| Crystal | Symmetry | Method | Result |
|---|---|---|---|
| ZrCu2As2 | P-3m1 | HSE06 | unit-cell volume (Z = 1) 86.22 Å³; volume per atom 17.24 Å³ |
| Cu4Zn5CoS10 | R3m | r2SCAN | unit-cell volume (hexagonal axes) 1108 Å³; number of atoms in the cell 60; volume per atom 18.47 Å³ |
| Y3RuZn3Ge2 | P-62m | PET-MAD-S 1.6 (machine-learned potential) | unit-cell volume 175.0 Å³; number of atoms in the cell 9 |
| Ga3In3Sb2As4 | Cm | LDA | unit-cell volume (Z = 2) 642.6 Å³; volume per atom 26.77 Å³ |